DFT results

Within r2SCAN+rVV10, YAgBi2S5 (No. 36) is found to have a hole density of states mass of 1.5 m_e, an effective density of valence states at 300 K of 4.5e+19 per cm³ and a distance to the next valence band of 0.24 eV. Within r2SCAN+rVV10, PbO (No. 39) is found to have a hole density of states mass of 1.8 m_e, an effective density of valence states at 300 K of 6.2e+19 per cm³ and a distance to the next valence band of 1.11 eV. HoBr2Cl (No. 12) was studied in r2SCAN+rVV10, where its hole density of states mass equals 2.1 m_e, its effective density of valence states at 300 K equals 7.8e+19 per cm³ and its distance to the next valence band equals 0.18 eV. Within r2SCAN+rVV10, C22H18Cu4I4N4S2 (No. 2) is found to have a hole density of states mass of 5.8 m_e, an effective density of valence states at 300 K of 3.5e+20 per cm³ and a distance to the next valence band of 0.18 eV. Within r2SCAN+U+rVV10, TlMoOI4 (No. 5) is found to have a hole density of states mass of 1.3 m_e, an effective density of valence states at 300 K of 3.7e+19 per cm³ and a distance to the next valence band of its spin of 0.14 eV. InGaSe3 (No. 11) was studied in r2SCAN+rVV10, where its hole density of states mass equals 2.6 m_e, its effective density of valence states at 300 K equals 1e+20 per cm³ and its distance to the next valence band equals 0.04 eV. Within r2SCAN+rVV10, GaSe2 (No. 2) is found to have a hole density of states mass of 4.0 m_e, an effective density of valence states at 300 K of 2e+20 per cm³ and a distance to the next valence band of 1.09 eV.